K6CrMoO7F4 [P3m1] / r2SCAN / r2SCAN electronic dielectric constant 2.37